trirutile Cr$_2$WO$_6$ | r2SCAN+rVV10 | unit cell volume (Z = 2): 184.7 Å³
In4PAs3 (I-42m) | GFN1-xTB (tight binding) | cell volume V: 442.5 Å³ | number of atoms in the cell: 16 | volume per atom: 27.65 Å³
InGaAlN$_3$ (Cc) | DFT (PBEsol) | unit cell volume: 294.2 Å³ | number of formula units Z: 4
MgGa$_2$TiO$_6$ (P$\bar{1}$) | DFT (r2SCAN) | cell volume (Z = 2): 217.6 Å³
Li11Fe2N7 (P1) | DFT (r2SCAN) | volume of the conventional unit cell: 188.0 Å³ | number of atoms in the cell: 20
WMo2 (Fmmm) | DFT (PBEsol) | conventional cell volume: 185.2 Å³ | number of formula units Z: 4 | volume per atom: 15.43 Å³
MgGeS$_2$ (P6$_3$mc) | r2SCAN+rVV10 | volume of the unit cell: 180.8 Å³ | number of atoms in the cell: 8
Ca3IrC4 (C2/m) | AM05 | unit cell volume (Z = 2): 252.6 Å³
YCuS2 (P21/c) | DFT (r2SCAN) | unit cell volume: 297.3 Å³ | number of atoms in the cell: 16 | volume per atom: 18.58 Å³
NiPd$_3$InSb (P3m1) | OFR2 | unit cell volume (6 atoms): 95.71 Å³
SnGe$_2$SiO$_8$ (Cmm2) | MACE-MPA-0+D3(BJ) (machine-learned potential) | unit cell volume: 234.9 Å³ | number of atoms in the cell: 24
Rb2Cu6SnGe (R3m) | DFT (PBEsol) | unit cell volume (hexagonal axes): 635.2 Å³ | number of formula units Z: 3
Ir$_3$CuZn$_4$ (I4/mmm) | DFT (r2SCAN) | conventional cell volume (Z = 2): 212.9 Å³ | volume per atom: 13.31 Å³
Hf2ZrPbO8 (I-4) | DFT (PBEsol) | unit-cell volume (24 atoms): 275.8 Å³ | volume per atom: 11.49 Å³
Sc$_4$TeSe$_3$ (Pm$\bar{3}$m) | DFT (r2SCAN) | cell volume: 174.7 Å³ | number of atoms in the cell: 8
PbSnO3 (Pnma) | MACE-MPA-0 (machine-learned potential) | unit cell volume (20 atoms): 280.3 Å³
AlN (F-43m) | B3LYP | unit cell volume (Z = 4): 84.32 Å³
A15 Nb$_3$Pb | PET-MAD-S 1.6 (machine-learned potential) | volume of the conventional unit cell: 154.1 Å³ | number of atoms in the cell: 8
MnAu$_3$In (P2$_1$/m) | SevenNet-0 (machine-learned potential) | conventional cell volume (10 atoms): 183.3 Å³ | volume per atom: 18.33 Å³
Ti$_3$VCo$_4$ (P4/mmm) | DFT (PBEsol) | volume of the conventional unit cell: 99.41 Å³ | number of atoms in the cell: 8 | volume per atom: 12.43 Å³
Cd$_6$S$_5$Te (R3) | WC | volume of the conventional unit cell (hexagonal axes): 946.8 Å³ | number of formula units Z: 3
SrCaAg2 (P4/mmm) | DFT (PBEsol) | unit cell volume: 104.9 Å³ | number of formula units Z: 1 | volume per atom: 26.24 Å³
PbBi$_3$ (Im$\bar{3}$m) | r2SCAN+rVV10 | volume of the conventional unit cell: 268.2 Å³ | number of atoms in the cell: 8
AsOF3 (R3m) | r2SCAN+D4 | conventional cell volume (hexagonal axes): 603.5 Å³ | number of formula units Z: 9